Simulation summary

## Y3ScO6 in Cmc21, interstitial Sc
r2SCAN with HSE06 band edges results
remark: further charges may be stable
emission FWHM at room temperature for hole capture in charge state +2: 0.62 eV